{"compound": "hexagonal Hf2TiMnAl3", "space_group": "P6mm", "system": "uniaxially strained by +2% along [11-20]", "method": "SCAN+rVV10", "remark": "doubtful", "DOS within ~0.2 eV of E_F [states/eV per atom]": 0.501, "spin polarization near the Fermi level [%]": 39.88, "maximum site-projected spin moment [μ_B]": 3.359, "strain energy per atom [meV atom⁻¹]": 3.778, "uniaxial stress (tension positive) [GPa]": 3.501}
{"compound": "monoclinic K2NpGeTe4", "space_group": "P2/m", "system": "237Np Mössbauer spectrum", "method": "r2SCAN+rVV10", "isomer shift (IS) at the Np site relative to NpAl2 [mm/s]": 4}